massicot (PbO) was studied in HSE06+D3, where its volume of the conventional unit cell equals 147.8 Å³ and its number of formula units Z equals 4.

Within TM, In2Al3P5 [I-4m2] is found to have a conventional cell volume of 442.5 Å³, a number of formula units Z of 2 and a volume per atom of 22.12 Å³.

glaserite-type K3ErV2O8 [P-3m1] was studied in r2SCAN+rVV10, where its unit cell volume (Z = 1) equals 220.6 Å³.

SnO [Pmn2_1] was studied in DFT-LDA, where its conventional cell volume (4 atoms) equals 70.89 Å³.

CrSeBr [Pmmn] was studied in DFT-LDA, where its cell volume V equals 132.0 Å³ and its number of formula units Z equals 2.

FeAlGe2O7 [P-1] was studied in r2SCAN+U, where its unit-cell volume equals 207.9 Å³ and its number of atoms in the cell equals 22.

Within PET-MAD-S 1.6+D3(BJ) (machine-learned potential), Mg2C [Fm-3m] is found to have a unit cell volume (Z = 4) of 157.7 Å³.

Within SevenNet-l3i5 (machine-learned potential), VO2 [I4/mmm] is found to have a unit-cell volume of 592.3 Å³ and a number of formula units Z of 8.

Within DFT (PBEsol), KBrF2 [P6_3/mmc] is found to have a cell volume of 191.2 Å³ and a number of formula units Z of 2.

HfTe3 [P2_1/m] was studied in DFT-LDA, where its unit-cell volume equals 217.5 Å³ and its number of atoms in the cell equals 8.

Within r2SCAN+SOC, WRu3Si4 [R3] is found to have a volume of the conventional unit cell (hexagonal axes) of 319.9 Å³ and a number of formula units Z of 3.

Within BEEF-vdW, mixed-valence perovskite CsAuI3 is found to have a cell volume V of 933.6 Å³, a number of atoms in the cell of 20 and a volume per atom of 46.68 Å³.

V2RuN [P6_3/mmc] was studied in r2SCAN meta-GGA, where its cell volume V equals 88.96 Å³, its number of formula units Z equals 2 and its volume per atom equals 11.12 Å³.

Within r2SCAN+D4, Cu3Al [P3m1] is found to have a unit cell volume of 97.42 Å³ and a number of formula units Z of 2.

Within MACE-MPA-0 (machine-learned potential), EuCd2As2 [P-3m1] is found to have a unit-cell volume (5 atoms) of 127.6 Å³ and a volume per atom of 25.52 Å³.

Within DFT (PBEsol), Ir3Te5Se [Cm] is found to have a volume of the conventional unit cell of 407.5 Å³ and a number of atoms in the cell of 18.

BaCaZn2Ge2 [Imm2] was studied in r2SCAN meta-GGA, where its cell volume (24 atoms) equals 597.6 Å³.

Within PET-MAD-S 1.6 (machine-learned potential), LiSe2 [P2_1/c] is found to have a unit cell volume (Z = 4) of 289.3 Å³.

Within r2SCAN meta-GGA, Hf8Mo [I4/mmm] is found to have a unit cell volume (Z = 2) of 386.4 Å³.

CsCl-type CsI [Pm-3m] was studied in r2SCAN+rVV10, where its unit-cell volume (Z = 1) equals 93.36 Å³.

TaRhTe2 [P3m1] was studied in r2SCAN+rVV10, where its volume of the conventional unit cell (4 atoms) equals 103.1 Å³ and its volume per atom equals 25.78 Å³.

Within r2SCAN+rVV10, CoCu2Al4 [C2/m] is found to have a volume of the unit cell (14 atoms) of 183.7 Å³.

Ti4VCN4 [R3m] was studied in DFT-LDA, where its volume of the conventional unit cell (hexagonal axes) equals 272.7 Å³ and its number of atoms in the cell equals 30.

Rb2TeS2 [C2/c] was studied in r2SCAN meta-GGA, where its volume of the unit cell equals 666.4 Å³ and its number of atoms in the cell equals 20.

U2IrC2 [I4/mmm] was studied in r2SCAN meta-GGA, where its cell volume V (Z = 2) equals 152.8 Å³.

Within DFT (PBE), tetragonal Rb2KInF6 is found to have a cell volume V of 396.6 Å³ and a number of formula units Z of 2.

Within PBE+D2, β-quartz SiO2 is found to have a unit-cell volume (Z = 3) of 124.7 Å³ and a volume per atom of 13.85 Å³.

Within DFT (PBEsol), TiNbCN [P4mm] is found to have a cell volume of 81.85 Å³ and a number of formula units Z of 2.

Within r2SCAN+rVV10, Ca2(O2)F2 [P-3m1] is found to have a unit cell volume (Z = 1) of 80.88 Å³.

Sn2GeSe3 [P-3m1] was studied in RPBE, where its volume of the unit cell (Z = 1) equals 166.9 Å³ and its volume per atom equals 27.82 Å³.

Within r2SCAN+rVV10, RbCuTe [Pmma] is found to have a cell volume of 202.0 Å³ and a number of formula units Z of 2.

MgPtTeO6 [P-31c] was studied in r2SCAN meta-GGA, where its volume of the conventional unit cell (Z = 2) equals 203.9 Å³.